DFT results

C14H12CdN8S2 (space group P-1), electron transport by HSE06+SOC (remark: The electrons are so heavy that they may hop rather than move in bands, which the calculation assumes) -> Seebeck coefficient S at T = 300 K and doping concentration 1e+18 cm⁻³ -703 uV/K, Seebeck coefficient S at T = 300 K and doping concentration 1e+19 cm⁻³ -505 uV/K, Seebeck coefficient S at T = 300 K and doping concentration 1e+20 cm⁻³ -306 uV/K, Seebeck coefficient S at T = 300 K and doping concentration 1e+21 cm⁻³ -106 uV/K
CuCl (space group Pa-3), holes by HSE06+SOC -> Seebeck coefficient S at T = 300 K and doping concentration 1e+18 cm⁻³ 652 uV/K, Seebeck coefficient S at T = 300 K and doping concentration 1e+19 cm⁻³ 455 uV/K, Seebeck coefficient S at T = 300 K and doping concentration 1e+20 cm⁻³ 273 uV/K, Seebeck coefficient S at T = 300 K and doping concentration 1e+21 cm⁻³ 134 uV/K
Ba2Ag2ZnO2Se2 (space group Cmce), electron transport by HSE06+SOC -> Seebeck coefficient S at T = 300 K and doping concentration 1e+18 cm⁻³ -322 uV/K, Seebeck coefficient S at T = 300 K and doping concentration 1e+19 cm⁻³ -142 uV/K, Seebeck coefficient S at T = 300 K and doping concentration 1e+20 cm⁻³ -39 uV/K
Sr3CaS4 (space group Cmmm), electrons by HSE06+SOC -> Seebeck coefficient S at T = 300 K and doping concentration 1e+18 cm⁻³ -494 uV/K, Seebeck coefficient S at T = 300 K and doping concentration 1e+19 cm⁻³ -299 uV/K, Seebeck coefficient S at T = 300 K and doping concentration 1e+20 cm⁻³ -125 uV/K, Seebeck coefficient S at T = 300 K and doping concentration 1e+21 cm⁻³ -31 uV/K
cubic GeTe (space group Fm-3m), electrons by HSE06+SOC -> Seebeck coefficient S at T = 300 K and doping concentration 1e+18 cm⁻³ -371 uV/K, Seebeck coefficient S at T = 300 K and doping concentration 1e+19 cm⁻³ -219 uV/K, Seebeck coefficient S at T = 300 K and doping concentration 1e+20 cm⁻³ -119 uV/K, Seebeck coefficient S at T = 300 K and doping concentration 1e+21 cm⁻³ -54 uV/K
Sr2InNbO6 (space group P21/c), electrons by r2SCAN+SOC -> Seebeck coefficient S at T = 300 K and doping concentration 1e+18 cm⁻³ -589 uV/K, Seebeck coefficient S at T = 300 K and doping concentration 1e+19 cm⁻³ -394 uV/K, Seebeck coefficient S at T = 300 K and doping concentration 1e+20 cm⁻³ -227 uV/K, Seebeck coefficient S at T = 300 K and doping concentration 1e+21 cm⁻³ -126 uV/K
CsLi2(NH2)3 (space group Cmcm), electron transport by r2SCAN+SOC -> Seebeck coefficient S at T = 300 K and doping concentration 1e+18 cm⁻³ -399 uV/K, Seebeck coefficient S at T = 300 K and doping concentration 1e+19 cm⁻³ -209 uV/K, Seebeck coefficient S at T = 300 K and doping concentration 1e+20 cm⁻³ -67 uV/K
tetragonal SrZrO3 (space group I4/mcm), electron transport by HSE06+SOC -> Seebeck coefficient S at T = 300 K and doping concentration 1e+18 cm⁻³ -537 uV/K, Seebeck coefficient S at T = 300 K and doping concentration 1e+19 cm⁻³ -342 uV/K, Seebeck coefficient S at T = 300 K and doping concentration 1e+20 cm⁻³ -165 uV/K, Seebeck coefficient S at T = 300 K and doping concentration 1e+21 cm⁻³ -52 uV/K
Li3Ag2Ge3 (space group Pn-3m), holes by r2SCAN+SOC (remark: The undoped crystal's own electrons and holes change the coefficient by 10 μV/K or more up to 10²¹ per cm³ at 300 K, up to 10²¹ at 600 K and up to 10²¹ at 900 K, and the second set's often at heavier doping and lower temperature too. Those values, of which some even have their sign reversed, hang on the overlap, and on giving electrons and holes the same relaxation time. r2SCAN can close a real gap. HSE06 gives these bands no gap) -> Seebeck coefficient S at T = 300 K and doping concentration 1e+18 cm⁻³ -22 uV/K, Seebeck coefficient S at T = 300 K and doping concentration 1e+19 cm⁻³ -22 uV/K, Seebeck coefficient S at T = 300 K and doping concentration 1e+20 cm⁻³ -21 uV/K, Seebeck coefficient S at T = 300 K and doping concentration 1e+21 cm⁻³ 11 uV/K
ZnGa2Te2S2 (space group P1), electron transport by HSE06+SOC -> Seebeck coefficient S at T = 300 K and doping concentration 1e+18 cm⁻³ -350 uV/K, Seebeck coefficient S at T = 300 K and doping concentration 1e+19 cm⁻³ -186 uV/K, Seebeck coefficient S at T = 300 K and doping concentration 1e+20 cm⁻³ -89 uV/K, Seebeck coefficient S at T = 300 K and doping concentration 1e+21 cm⁻³ -38 uV/K
Bi12SnO20 (space group I23), holes by HSE06+SOC -> Seebeck coefficient S at T = 300 K and doping concentration 1e+18 cm⁻³ 590 uV/K, Seebeck coefficient S at T = 300 K and doping concentration 1e+19 cm⁻³ 394 uV/K, Seebeck coefficient S at T = 300 K and doping concentration 1e+20 cm⁻³ 210 uV/K, Seebeck coefficient S at T = 300 K and doping concentration 1e+21 cm⁻³ 78 uV/K
AgInTe2 (space group P-4m2), holes by HSE06+SOC -> Seebeck coefficient S at T = 300 K and doping concentration 1e+18 cm⁻³ 380 uV/K, Seebeck coefficient S at T = 300 K and doping concentration 1e+19 cm⁻³ 213 uV/K, Seebeck coefficient S at T = 300 K and doping concentration 1e+20 cm⁻³ 94 uV/K, Seebeck coefficient S at T = 300 K and doping concentration 1e+21 cm⁻³ 31 uV/K
CH4N3Rb (space group Pnma), holes by HSE06+SOC -> Seebeck coefficient S at T = 300 K and doping concentration 1e+18 cm⁻³ 616 uV/K, Seebeck coefficient S at T = 300 K and doping concentration 1e+19 cm⁻³ 418 uV/K, Seebeck coefficient S at T = 300 K and doping concentration 1e+20 cm⁻³ 226 uV/K, Seebeck coefficient S at T = 300 K and doping concentration 1e+21 cm⁻³ 80 uV/K
Mg3HgS4 (space group P-43m), holes by HSE06+SOC -> Seebeck coefficient S at T = 300 K and doping concentration 1e+18 cm⁻³ 663 uV/K, Seebeck coefficient S at T = 300 K and doping concentration 1e+19 cm⁻³ 466 uV/K, Seebeck coefficient S at T = 300 K and doping concentration 1e+20 cm⁻³ 275 uV/K, Seebeck coefficient S at T = 300 K and doping concentration 1e+21 cm⁻³ 122 uV/K
stannite Cu2CdSiTe4 (space group I-42m), electron transport by HSE06+SOC -> Seebeck coefficient S at T = 300 K and doping concentration 1e+18 cm⁻³ -389 uV/K, Seebeck coefficient S at T = 300 K and doping concentration 1e+19 cm⁻³ -201 uV/K, Seebeck coefficient S at T = 300 K and doping concentration 1e+20 cm⁻³ -66 uV/K
6H-Ba3ZnSb2O9, electron transport by HSE06+SOC -> Seebeck coefficient S at T = 300 K and doping concentration 1e+18 cm⁻³ -347 uV/K, Seebeck coefficient S at T = 300 K and doping concentration 1e+19 cm⁻³ -162 uV/K, Seebeck coefficient S at T = 300 K and doping concentration 1e+20 cm⁻³ -50 uV/K